DFT results

Task: estimate the r²SCAN with HSE06 band edges result for interstitial H in CaBi6V4O20 (P-1) (in the growth that favours it most).
Answer: formation energy with the Fermi level at midgap 0.27 eV

Task: estimate the r²SCAN with HSE06 band edges result for the sulfur self-interstitial in silver bismuth disulfide (R-3m) (at the allowed chemical potentials that minimize its formation energy).
Answer: formation energy with the Fermi level at midgap 1.03 eV

Task: estimate the r²SCAN with HSE06 band edges result for fluorine substituting for oxygen in tetragonal garnet calcium metagermanate (Wyckoff position 16f (0.07, 0.33, 0.03), at the chemical potential limit most favorable to the defect).
Answer: formation energy with the Fermi level at midgap -0.03 eV

Task: estimate the r²SCAN with HSE06 band edges result for interstitial H in ZrO2 (P42/nmc) (in the growth that favours it most).
Answer: formation energy with the Fermi level at midgap 1.22 eV